Calculated properties

InCsPo2 [I4/mcm, No. 140] / an optimally tuned hybrid (PBE-based) / optimally tuned short-range exact-exchange fraction: 33.0 % / Wannier spread Ω of the orbital used for tuning: 3.72 Å²